First-principles data

crystal  symmetry  system  method  (-/0) thermodynamic transition level above the valence band edge [eV]  (-/0) thermodynamic transition level below the conduction band edge [eV]
α-P3N5  C2/c  Si dopant on a N site, 8f site at (0.14, 0.36, 0.9)  DD-RSH-CAM  2.53  3.89